DFT results

We ran SevenNet-l3i5 (machine-learned potential) on InGa₂N₂As (space group P3m1) (under biaxial strain of +3.6% in the (101̄0) plane) and found that its frequency of the lowest Γ-point optical mode (negative values denote imaginary frequencies) is 56.46 cm^-1.